Calculated properties

Formula, Space group, System, Functional, Volume [Å³/atom]
CoNiCuSn2, No. 156, (11-20) in-plane biaxial strain of -2%, HISS, 14.9